DFT results

## tetragonal NaScSi (P4/nmm, tetragonal)
DFT-r2SCAN results
E_form: -0.31 eV per atom

## CuAgC (P3)
DFT-r2SCAN results
E_form: 0.06 eV per atom

## rhombohedral Y3BiS6 (R-3, rhombohedral)
r²SCAN+rVV10 results
E_form: -1.87 eV per atom

## Y4Ru3Pd (P4/mmm)
DFT-r2SCAN results
E_form: -0.48 eV per atom

## KAlSnO4 (I-4)
DFT-HSE06 results
E_form: -2.15 eV per atom

## ScIrCoSn (F-43m)
r²SCAN+rVV10 results
remark: doubtful: it includes the strain energy of another functional's geometry
E_form: -0.63 eV per atom

## rhombohedral Yb2MgOsO6 (R-3, rhombohedral)
DFT-r2SCAN results
E_form: -2.62 eV per atom

## cubic CsNi2F6 (Fd-3m, cubic)
r²SCAN+U results
E_form: -2.37 eV per atom